RhIr$_2$Al$_4$ (R$\bar{3}$m)
functional: SevenNet-l3i5 (machine-learned potential)
cell volume V (hexagonal axes): 318.0 Å³
number of atoms in the cell: 21

Pd$_5$BH$_4$ (I4)
functional: r2SCAN
cell volume V: 186.8 Å³
number of atoms in the cell: 20

Pd$_4$AuAl (C2/m)
functional: r2SCAN
cell volume (Z = 4): 362.2 Å³

LaCoGe (P4/nmm)
functional: PBEsol
volume of the conventional unit cell: 119.0 Å³
number of atoms in the cell: 6

Y$_2$ScGe$_2$ (Pnma)
functional: r2SCAN
unit cell volume (Z = 4): 487.8 Å³
volume per atom: 24.39 Å³

GaN (gallium(III) nitride) (P$\bar{6}$m2)
functional: LDA
unit cell volume (2 atoms): 19.77 Å³

cubic perovskite cesium lead trichloride
functional: SCAN
cell volume: 178.8 Å³
number of formula units Z: 1
volume per atom: 35.77 Å³

SrTi2SnO6 (R32)
functional: r2SCAN
cell volume V (hexagonal axes): 357.9 Å³
number of formula units Z: 3